DFT results

We ran r2SCAN+rVV10 on P63/mcm Ti5Si3(10-10) on P-1 HfZrO4(001) [baddeleyite (001)] and found that its shortest nearest-neighbor distance across the interface is 1.87 angstrom and its interface dipole barrier is 0.03 eV.

When the Ag(100)/BaHfN₂(001) interface is calculated with r2SCAN+rVV10, the shortest nearest-neighbor distance across the interface is 2.48 angstrom and the interface dipole barrier is 2.95 eV.